First-principles data

Formula, Symmetry, System, Functional, Result
AlW6O15F6, "R-3, rhombohedral", -, DFT-r2SCAN, plasma energy (minimum over polarisation directions) 1.97 eV; second-largest principal plasma energy ħω_p as a fraction of the largest 1; solar absorptance of a flat surface 56 %; daylight transmittance at a film thickness of 200 nm 27 %; localised surface plasmon Q factor (−ε_1/ε_2) for 555 nm light 0.00; reflectance at 555 nm 11 %
Sc5NbN6, "C2/m, monoclinic", -, DFT-r2SCAN, plasma energy (minimum over polarisation directions) 4.80 eV; second-largest principal plasma energy ħω_p as a fraction of the largest 0.96; solar absorptance of a flat surface 51 %; daylight transmittance at a film thickness of 200 nm 10 %; localised surface plasmon Q factor (−ε_1/ε_2) for 555 nm light 0.00; reflectance at 555 nm 11 %
Ba3La2Ge2Se4, R-3m, "wavelength: 555, thickness: 200", DFT-PBEsol, plasma energy (minimum over polarisation directions) 0.61 eV; second-largest principal plasma energy ħω_p as a fraction of the largest 1; reflectance at 555 nm 26 %; localised surface plasmon Q factor (−ε_1/ε_2) for 555 nm light 0.00; color coordinate L* 57; a* (redness/greenness) -4
NaSc2ZrO2N2, R-3m, -, r2SCAN+rVV10, plasma energy (minimum over polarisation directions) 0.02 eV; second-largest principal plasma energy ħω_p as a fraction of the largest 1; solar absorptance of a flat surface 48 %; daylight transmittance at a film thickness of 10 nm 97 %; localised surface plasmon Q factor (−ε_1/ε_2) for 633 nm light 7.33; reflectance at 633 nm 79 %
anti-ThCr2Si2-type Er2BiO2, -, -, DFT-r2SCAN, plasma energy (minimum over polarisation directions) 0.28 eV; second-largest principal plasma energy ħω_p as a fraction of the largest 1; solar absorptance of a flat surface 45 %; daylight transmittance at a film thickness of 10 nm 95 %; localised surface plasmon Q factor (−ε_1/ε_2) for 633 nm light 0.15; reflectance at 633 nm 66 %
NaAl4W3Re4O27, "Pmc2_1, orthorhombic", "wavelength: 633, thickness: 10", DFT-r2SCAN, plasma energy (minimum over polarisation directions) 0.00 eV; second-largest principal plasma energy ħω_p as a fraction of the largest 0.98; transparency bandwidth above the lowest plasmon energy 1.41 eV; reflectance at 633 nm 7 %; localised surface plasmon Q factor (−ε_1/ε_2) for 633 nm light 0.00; color coordinate L* 28
SrNbO3, Pnma, -, DFT-r2SCAN, plasma energy (minimum over polarisation directions) 4.63 eV; second-largest principal plasma energy ħω_p as a fraction of the largest 0.99; solar absorptance of a flat surface 36 %; daylight transmittance at a film thickness of 10 nm 97 %; localised surface plasmon Q factor (−ε_1/ε_2) for 633 nm light 3.70; reflectance at 633 nm 77 %
K2AgAu2, "Immm, orthorhombic", "wavelength: 633, thickness: 10", DFT-PBEsol, plasma energy (minimum over polarisation directions) 2.77 eV; second-largest principal plasma energy ħω_p as a fraction of the largest 0.80; reflectance at 633 nm 38 %; localised surface plasmon Q factor (−ε_1/ε_2) for 633 nm light 0.36; color coordinate L* 73; a* (redness/greenness) -7
NaIn2S3, "P-3m1, trigonal", -, DFT-r2SCAN, plasma energy (minimum over polarisation directions) 1.42 eV; second-largest principal plasma energy ħω_p as a fraction of the largest 1; solar absorptance of a flat surface 62 %; daylight transmittance at a film thickness of 10 nm 73 %; localised surface plasmon Q factor (−ε_1/ε_2) for 633 nm light 0.00; reflectance at 633 nm 15 %